molybdenite (MoS₂) (P6₃/mmc) by rev-vdW-DF2 → unit cell volume 107.5 Å³, number of formula units Z 2
green phase BaYb₂CuO₅ by r²SCAN+U → volume of the unit cell (36 atoms) 477.0 Å³, volume per atom 13.25 Å³
SnPbGe2 (Cm) by DFT (r2SCAN) → volume of the unit cell 241.6 Å³, number of formula units Z 2, volume per atom 30.20 Å³
Cs₂AgMnS₄ (I4̄) by DFT (PBE) → conventional cell volume (Z = 2) 486.7 Å³, volume per atom 30.42 Å³
Na3TaSe4 (I-43m) by DFT (PBE) → volume of the unit cell 426.4 Å³, number of atoms in the cell 16, volume per atom 26.65 Å³
Ca₇B₂ (P3̄m1) by DFT (r2SCAN) → unit-cell volume (9 atoms) 271.2 Å³
CeO₂ (I4₁/amd) by DFT (r2SCAN) → cell volume V (Z = 4) 215.4 Å³, volume per atom 17.95 Å³
IrCo₃Si₄ (R3) by GFN1-xTB (tight binding) → conventional cell volume (hexagonal axes) 296.9 Å³, number of atoms in the cell 24, volume per atom 12.37 Å³
Mn2CoGe (F-43m) by PET-OMat-S (machine-learned potential) → unit cell volume 188.1 Å³, number of formula units Z 4, volume per atom 11.76 Å³
C₁₈H₈O₄ (P2₁/c) by r²SCAN+D3(BJ) → cell volume V (Z = 4) 1183 Å³, volume per atom 9.854 Å³
In₄Sb₃P (P4̄3m) by MACE-MPA-0 (machine-learned potential) → unit-cell volume 268.3 Å³, number of formula units Z 1
Cu₇Sn (Fm3̄m) by vdW-DF2 → unit cell volume 461.2 Å³, number of formula units Z 4
α-PtO₂ (P6₃mc) by PBE+D3(BJ) → cell volume V (Z = 2) 72.31 Å³
H₂YGaO₄ (Pm) by DFT (PBE) → cell volume V 79.79 Å³, number of atoms in the cell 8
Sc₂Zn₃Ge (R3̄m) by hybrid DFT (HSE06) → unit-cell volume (hexagonal axes) 308.9 Å³, number of formula units Z 3
KTaN₂ (P6₃/mmc) by DFT (r2SCAN) → cell volume 109.3 Å³, number of atoms in the cell 8